Formula & Space group & Theory & Remark & Result \\
\hline
tetragonal InAg$_3$F$_6$ & P4$_2$/mcm & r2SCAN+rVV10 & - & magnetic moment 0.00 μB per formula unit \\
trigonal NiLi$_2$O$_2$ & P$\bar{3}$m1 & LDA (VWN) & other calculations of this phase find no net moment & magnetic moment 2.0 μB/formula unit \\
monoclinic GdNa$_3$I$_2$Br$_4$ & P2$_1$/c & r2SCAN meta-GGA & the magnetic order is undecided & magnetic moment 7.0 μB per formula unit \\
Ni4Pd13Sn3 & Pmm2 & r2SCAN meta-GGA & the magnetic order is undecided & total magnetization 3.67 μB per formula unit \\
monoclinic NiCo$_3$Ir$_2$ & C2/m & DFT (PBE) & - & net magnetic moment 5.49 μB/formula unit \\
tetragonal Rh$_2$Li$_3$H$_6$ & I4/mmm & r2SCAN meta-GGA & - & magnetic moment 0.00 μB/formula unit \\
triclinic Mn$_3$Mg$_2$O$_7$ & P$\bar{1}$ & r2SCAN meta-GGA & - & total magnetic moment 0.00 μB/formula unit \\
tetragonal PtNb$_2$V & P4$_2$/mmc & HSE06 hybrid DFT & other calculations of this phase find no net moment & magnetic moment 0.99 μB/formula unit \\
cubic IrNi$_4$Ta & F$\bar{4}$3m & r2SCAN meta-GGA & - & net magnetic moment 1.64 μB/formula unit \\
trigonal Al$_2$FeV$_3$C$_2$ & P3m1 & r2SCAN meta-GGA & another spin order may be lower & magnetic moment 1.84 μB per formula unit \\
tetragonal V$_5$B$_6$ & I4$_1$/amd & r2SCAN meta-GGA & - & total magnetic moment 0.00 μB per formula unit \\
Tl4Ta2Se11 & P-1 & r2SCAN+rVV10 & - & magnetic moment 0.00 μB per formula unit \\